DFT results

compound, theory, calculated HISS band gap [eV], calculated HISS minimum direct gap minus fundamental gap [eV]
wurtsalt ZrZnN2, HISS, 3.77, 0.81